[PBEsol] InAlB2SbP3 in No. 25: volume per atom = 18.2 Å³/atom
[r2SCAN+rVV10] BaSbS2F in P-1: n(Ba 5p) per atom summed over filled states = 6.0, occupied Ba 5p band center relative to the valence band maximum = -10.90 eV, n(Sb 5s) per atom summed over filled states = 1.8, occupied Sb 5s band center relative to the valence band maximum = -7.99 eV, n(Sb 5p) per atom summed over filled states = 2.2, occupied Sb 5p band center relative to the valence band maximum = -2.81 eV